Computed values

Calculations on a (101̄0)-oriented surface of Ag₂AlY₃ (P3̄m1, No. 164) (17.5 Å film) with r2SCAN+SOC yield a specific surface energy of 1.16 J/m^2.